Computed values

Compound	Symmetry	Functional	Result
monoclinic Cu₃ScO₆	#12	r²SCAN+U+rVV10	conventional cell volume 437.6 Å³; number of atoms in the cell 40
rhombohedral TaNbC₂	#166	DFT-PBE	conventional cell volume (hexagonal axes) 135.0 Å³; number of atoms in the cell 12
PtCuPS2	Cmc21	DFT-r2SCAN	volume of the conventional unit cell (Z = 4) 331.8 Å³
stannite-type Cu₂CdSnTe₄	-	DFT-r2SCAN	unit cell volume 484.1 Å³; number of atoms in the cell 16; volume per atom 30.26 Å³
hexagonal Ti₂NbCu₃	#187	DFT-r2SCAN	unit cell volume 86.97 Å³; number of formula units Z 1; volume per atom 14.50 Å³
tetragonal Pd₃Ge	#140	MS1	unit cell volume 232.9 Å³; number of atoms in the cell 16
orthorhombic sodium manganese dioxide	-	DFT-HSE06	unit cell volume 86.40 Å³; number of formula units Z 2
cubic LaAg₅	#216	PET-OMAD-S (machine-learned potential)	conventional cell volume (24 atoms) 477.6 Å³
rhombohedral MgScS₂	#166	DFT-HSE06	cell volume V (hexagonal axes, 12 atoms) 210.1 Å³
cubic GdPd₃B	#221	DFT-HSE06	volume of the conventional unit cell 80.17 Å³; number of formula units Z 1
SrPuCl4	C2/c	r²SCAN+rVV10	unit cell volume 638.9 Å³; number of atoms in the cell 24
orthorhombic Ag₂MgGeS₂Se₂	#42	DFT-HSE06	volume of the unit cell 776.8 Å³; number of formula units Z 4